First-principles data

[PBEsol] Al1 Ga2 In1 O6 (R3, rhombohedral): cell volume (hexagonal axes, 30 atoms) = 304.7 Å³
[r2SCAN] Ge1 Ni6 Zr2 (P-3m1, trigonal): cell volume V = 119.4 Å³, number of formula units Z = 1
[PET-OMAD-S (machine-learned potential)] Au7CuAl2 (I4/mmm) (remark: doubtful: it relaxed to a cell whose proportions differ from the given one's by over 8%): cell volume = 342.0 Å³, number of atoms in the cell = 20
[r2SCAN] Cu2 Ge1 Hf1 S4 (Cm, monoclinic): conventional cell volume (Z = 2) = 294.4 Å³
[PBE] In1 O3 Sc1 (R3c, rhombohedral): unit cell volume (hexagonal axes) = 375.9 Å³, number of formula units Z = 6
[r2SCAN+rVV10] Co1 Ti2 Zn1 (P4/mmm, tetragonal): volume of the conventional unit cell = 55.57 Å³, number of atoms in the cell = 4
[PBEsol] ordered Cd0.5Zn0.5O (Pmc2_1, orthorhombic): volume of the unit cell (8 atoms) = 110.1 Å³
[r2SCAN] HfZrTiO6 (I4mm): volume of the unit cell (Z = 2) = 185.7 Å³
[PBE] Al4As3P (P-43m): unit cell volume (8 atoms) = 185.8 Å³, volume per atom = 23.22 Å³
[r2SCAN] La3 Ru1 (Pnma, orthorhombic): unit cell volume = 498.2 Å³, number of atoms in the cell = 16, volume per atom = 31.14 Å³
[PET-OMat-S (machine-learned potential)] N5 Nb3 V2 (R-3m, rhombohedral): unit cell volume (hexagonal axes) = 304.6 Å³, number of atoms in the cell = 30
[HSE06] Ba1 Cd2 Mg28 O32 Zn1 (I4/mmm, tetragonal): unit cell volume (128 atoms) = 1281 Å³
[r2SCAN] Ge1 O8 Si1 Sn2 (Imm2, orthorhombic): unit cell volume = 247.7 Å³, number of atoms in the cell = 24
[PBE] O6 Sr2 Ti1 Zr1 (P4/mmm, tetragonal): cell volume V = 133.6 Å³, number of formula units Z = 1
[HSEsol] delafossite AgInO2: unit cell volume (hexagonal axes) = 172.2 Å³, number of formula units Z = 3
[MACE-MPA-0+D3(BJ) (machine-learned potential)] Hf3 Pt1 S7 Se1 (P3m1, trigonal): conventional cell volume = 251.3 Å³, number of atoms in the cell = 12, volume per atom = 20.94 Å³
[PET-OMat-S (machine-learned potential)] As1 F1 Sn1 (F-43m, cubic): cell volume V = 240.4 Å³, number of formula units Z = 4, volume per atom = 20.03 Å³
[r2SCAN] FrCm(SO4)2 (P-3): volume of the conventional unit cell (12 atoms) = 227.4 Å³
[AM05] C1 Ti2 (P-3m1, trigonal): unit cell volume (3 atoms) = 38.81 Å³, volume per atom = 12.94 Å³
[MACE-MPA-0 (machine-learned potential)] Nb1 Pd7 (Fmmm, orthorhombic): volume of the conventional unit cell = 497.8 Å³, number of formula units Z = 4, volume per atom = 15.56 Å³
[r2SCAN+rVV10] Pd1 Te5 (P2/m, monoclinic): cell volume V (Z = 1) = 171.9 Å³
[SevenNet-0 (machine-learned potential)] Sr2LaMg3Pd6Hg3 (F222): volume of the conventional unit cell (60 atoms) = 1349 Å³
[LDA] WSSe (P-3m1): cell volume V (6 atoms) = 109.5 Å³, volume per atom = 18.26 Å³
[r2SCAN] Ca2 F2 Se1 (I4/mmm, tetragonal): unit cell volume (10 atoms) = 175.7 Å³, volume per atom = 17.57 Å³
[r2SCAN+U] K4MgCr2F11 (Pmma): cell volume (Z = 2) = 532.4 Å³
[EAM (force field)] Al5 Cu4 Fe1 (P4/mmm, tetragonal): unit cell volume = 138.9 Å³, number of atoms in the cell = 10
[vdW-DF3-opt2] Sc6Zn2CS (C2/m): unit cell volume (Z = 2) = 371.7 Å³
[PBEsol] As1 Li1 Mn1 (P4/nmm, tetragonal): unit cell volume = 100.7 Å³, number of atoms in the cell = 6
[SevenNet-l3i5 (machine-learned potential)] Co1 Fe1 Ni1 Pd1 (Pmmm, orthorhombic): unit cell volume = 49.14 Å³, number of atoms in the cell = 4, volume per atom = 12.28 Å³
[r2SCAN] Ca2TaN3 (C2/c): unit-cell volume (Z = 4) = 367.7 Å³, volume per atom = 15.32 Å³
[PET-OMAD-S (machine-learned potential)] Al1 Cu1 Ga1 Li1 Se4 (C2, monoclinic): unit cell volume = 350.3 Å³, number of atoms in the cell = 16
[PET-MAD-S 1.6 (machine-learned potential)] Ca1 Pb1 Te2 (P4/mmm, tetragonal): unit cell volume (Z = 1) = 135.0 Å³